DFT results

According to MVS, Au substituting for Zn in MgZnSi2P4 (I-4) (1 in 5) has a net spin moment of the cell of 0.996 μB and a largest spin moment on one atom of 0.227 μB.